Calculated properties

β-ZnP2 (P21/c), substitutional Se on the P site, atomic position 4e: 0.38, 0.57, 0.72
functional: r2SCAN with HSE06 band edges
transition level above valence band (+1/0): 0.65 eV
transition level below conduction band (+1/0): 0.80 eV
transition level above valence band (0/-1): 1.04 eV
transition level below conduction band (0/-1): 0.40 eV

triclinic Hg2P2O7·2H2O (P-1), Hg interstitial
functional: r2SCAN with HSE06 band edges
remark: further charges may be stable
transition level above valence band (+2/0): 1.96 eV
transition level below conduction band (+2/0): 1.81 eV

hexagonal La3AgSiS7 (P63), vacancy on the Si sublattice
functional: r2SCAN with HSE06 band edges
remark: further charges may be stable
transition level above valence band (-2/-4): 2.02 eV
transition level below conduction band (-2/-4): 0.78 eV

monoclinic LaSb3Te6 (P21/m), vacancy on the Sb sublattice, atomic position 2e: 0.61, 0.25, 0.14
functional: r2SCAN+rVV10 with HSE06 band edges
remark: further charges may be stable
transition level above valence band (+1/-1): 0.04 eV
transition level below conduction band (+1/-1): 0.79 eV
transition level above valence band (-1/-3): 0.29 eV
transition level below conduction band (-1/-3): 0.54 eV